| compound | symmetry | method | remark | result |
|---|---|---|---|---|
| Ge2 Hf1 Nb1 Ni1 | C2/m | PET-OMat-S (machine-learned potential) | - | volume of the unit cell 319.2 Å³; number of formula units Z 4 |
| Mg3InSb3 | P63mc | r²SCAN | - | volume of the unit cell 408.5 Å³; number of atoms in the cell 14; volume per atom 29.18 Å³ |
| Pb3Zn3V2TeO14 | P321 | r²SCAN | - | volume of the unit cell (23 atoms) 335.3 Å³ |
| α-wolfram | - | CHGNet 0.3.0 (machine-learned potential) | - | volume of the unit cell 32.32 Å³; number of atoms in the cell 2 |
| Ru1 Sr1 Zn1 | P6̄m2 | PBEsol | - | volume of the unit cell (Z = 1) 65.57 Å³; volume per atom 21.86 Å³ |
| Na4 O5 Te1 | P1̄ | PET-OMat-S+D3(BJ) (machine-learned potential) | - | volume of the unit cell (Z = 2) 243.3 Å³ |
| rhombohedral Y2Fe17 | R-3m | r²SCAN | - | volume of the unit cell (hexagonal axes) 783.8 Å³; number of atoms in the cell 57; volume per atom 13.75 Å³ |
| HfZr | P-6m2 | r²SCAN | - | volume of the unit cell (2 atoms) 45.72 Å³ |
| Bi1 P3 | R3 | r²SCAN | - | volume of the unit cell (hexagonal axes) 293.1 Å³; number of formula units Z 3 |
| K1 Na1 Rb1 Sb1 | P6₃mc | LC-ωPBE | - | volume of the unit cell (Z = 2) 309.4 Å³ |
| Pd2PtH2 | C2221 | PBEsol | - | volume of the unit cell 205.6 Å³; number of formula units Z 4 |
| Li2LuYO4 | P21 | HSE06 | - | volume of the unit cell 171.2 Å³; number of atoms in the cell 16 |
| Ba1 Li2 Mo2 O8 | C2/c | r²SCAN | - | volume of the unit cell (52 atoms) 858.0 Å³; volume per atom 16.50 Å³ |
| ordered AgI₀.₇₅Cl₀.₂₅ | Pm3̄m | LDA | - | volume of the unit cell (8 atoms) 194.4 Å³ |
| B20 iron monosilicide | - | r²SCAN | - | volume of the unit cell 85.45 Å³; number of atoms in the cell 8 |
| As3 Cd2 Ge2 P1 | C2 | r²SCAN | - | volume of the unit cell 392.3 Å³; number of atoms in the cell 16 |
| S1 Sb2 Se1 Te1 | P2/m | rVV10 | - | volume of the unit cell (Z = 2) 291.3 Å³ |
| Bi6 O8 Te1 | R3̄ | r²SCAN | - | volume of the unit cell (hexagonal axes) 969.8 Å³; number of atoms in the cell 45 |
| Mn3ZnN | Pm-3m | BLYP | not the ground state; doubtful | volume of the unit cell 61.83 Å³; number of atoms in the cell 5 |
| TiP2Se6 | R3 | r2SCAN+rVV10 | - | volume of the unit cell (hexagonal axes, 27 atoms) 694.4 Å³; volume per atom 25.72 Å³ |
| CaEuPBr | P2/m | r²SCAN | - | volume of the unit cell (8 atoms) 225.2 Å³; volume per atom 28.15 Å³ |
| Ga5P3NAs | Cm | PBE | - | volume of the unit cell (20 atoms) 385.0 Å³ |
| In7 N1 Sb6 | R3m | PBEsol | - | volume of the unit cell (hexagonal axes, Z = 3) 1336 Å³ |
| Ga2 In1 | I4/mmm | AM05 | - | volume of the unit cell 123.0 Å³; number of atoms in the cell 6 |